Crystal; Space group; Theory; Remark; Seebeck coefficient at zero doping and T = 300 K [uV/K]; Seebeck coefficient at zero doping and T = 600 K [uV/K]; Seebeck coefficient at zero doping and T = 900 K [uV/K]
ThRh2; P63/mmc; r2SCAN + SOC; The undoped crystal's own electrons and holes change the coefficient by 10 μV/K or more up to 10²¹ per cm³ at 300 K, up to 10²¹ at 600 K and up to 10²¹ at 900 K, and the second set's often at heavier doping and lower temperature too. Those values, of which some even have their sign reversed, hang on the overlap, and on giving electrons and holes the same relaxation time. HSE06 gives these bands no gap; -5; -5; -6